According to HSE06, Co<sub>4</sub>Pt<sub>5</sub>Cu (space group P4/mmm, #123) (+1% biaxial strain in the (001) plane) has a density of states within about 0.2 eV of the Fermi level of 0.374 states/eV per atom, a spin polarisation near the Fermi level of -40.05 % and a largest spin moment on one atom of 2.390 μB.
At the HSE03+SOC level, Ta<sub>2</sub>GaC (space group R3m, #160) shows a density of states within about 0.2 eV of the Fermi level of 0.327 states/eV per atom and a mean Fermi velocity of 5.506 10⁵ m/s.
At the PBEsol level, NbHfTaC<sub>3</sub> (space group Imm2, #44) shows a density of states within about 0.2 eV of the Fermi level of 0.294 states/eV per atom, a shear modulus (Hill average) of 221.1 GPa, a Young's modulus (Hill average) of 534.1 GPa, a Drude plasma energy (mean over directions) of 6.296 eV, a resistivity times mean free path, ρλ (mean over directions) of 9.765 10⁻¹⁶ Ω m² and a Poisson's ratio (Hill average) of 0.208.
According to HSE06, Ca<sub>2</sub>Pd<sub>6</sub>Ga (space group C2/m, #12) (+2% uniaxial strain along [100], other dimensions held) has a density of states within about 0.2 eV of the Fermi level of 0.245 states/eV per atom, an energy relative to the unstrained cell of 3.134 meV/atom and a uniaxial stress, positive in tension of 2.674 GPa.